Calculated properties

Within RPBE, the (131) surface plane of YGe3 [Cmcm] is found to have an O adsorption energy (RPBE) of -0.972 eV.
The (11-20) surface plane of IrNiZr [P63/mmc] was studied in RPBE, where its O adsorption energy (RPBE) equals -1.84 eV, its C adsorption energy (RPBE) equals 1.55 eV and its RPBE adsorption energy difference E_ads(C) − E_ads(O) equals 3.383 eV.